DFT results

Pt2CuAl3 (P4/mmm) by DFT (r2SCAN) → lattice constant a 3.110 Å, lattice parameter c 8.658 Å, mass per unit volume 10.60 g cm⁻³, mean nearest-neighbour distance 2.622 Å, average nearest-neighbor distance around Pt (CN = 8) 2.645 Å
YZnIn (P6_3mc) by DFT (r2SCAN) → density of states at the Fermi level 0.14 per eV per atom
CaBi4O9 (P2/c), hole carriers by r²SCAN + spin-orbit coupling (remark: The undoped crystal's own electrons and holes change the coefficient by 10 μV/K or more up to 10¹⁸ per cm³ at 900 K, and the second set's often at heavier doping and lower temperature too. Those values hang on the gap, and on giving electrons and holes the same relaxation time. r2SCAN usually makes a gap too narrow. HSE06 gives these bands a gap of 2.13 eV) → Seebeck coefficient S at T = 300 K and doping concentration 1e+18 cm⁻³ 658 μV K⁻¹, Seebeck coefficient S at T = 300 K and doping concentration 1e+19 cm⁻³ 460 μV K⁻¹, Seebeck coefficient S at T = 300 K and doping concentration 1e+20 cm⁻³ 268 μV K⁻¹, Seebeck coefficient S at T = 300 K and doping concentration 1e+21 cm⁻³ 98 μV K⁻¹
Ti5Al2C3 MAX phase by DFT (r2SCAN) → electrical resistivity of a square nanowire 8 nm wide at 300 K (r2SCAN, with any SOC correction) 20.0 μΩ-cm, Drude relaxation time at 300 K (r2SCAN, with any spin-orbit correction) 26.3 fs, r2SCAN Ziman electron-phonon resistivity at 77 K, SOC-corrected where applicable 0.94 μΩ-cm, plasma frequency (r2SCAN, with any SOC correction) 3.45 eV, d ln ρ_e-ph/dT at T = 300 K (r2SCAN, SOC-corrected where applicable) 0.453 % per K, ratio of the resistivity along the least conductive direction to that along the most conductive 7.07
K2SiAs2 (Ibam) by HSE06 + spin-orbit coupling → undoped electrical conductivity over relaxation time along the a axis at 900 K 0.00012 ×10¹⁸ per Ω m s, σ_bb/τ at zero doping and T = 900 K 8.1e-05 ×10¹⁸ per Ω m s, σ_cc/τ at zero doping and T = 900 K 0.00048 ×10¹⁸ per Ω m s
P3221 SiO2(10-11) on Cmcm InBr(010), fit 2 by r²SCAN+rVV10 with HSE06 band edges → VBO (SiO2 relative to InBr) -4.36 eV, CBO (SiO2 relative to InBr) 2.20 eV
Sr4N2F5 (Immm) by DFT (r2SCAN) → principal EFG component V_zz at the N site 4.15 ×10²¹ V/m², EFG asymmetry parameter η at the N site 0.41, magnitude of C_Q(N) 2.05 MHz, highest-frequency N NQR line 1.75 MHz
MnNi4 (I4/m), (110) slab, terminated by a half layer of Mn, with Ni beneath by DFT (r2SCAN) → work function 3.97 eV